Simulation summary

Formula  Theory  Shortest distance across [Å]
Sr2In2O5 (100) deposited on InGaP2 (100) [zincblende (110)]  r2SCAN+rVV10  2.06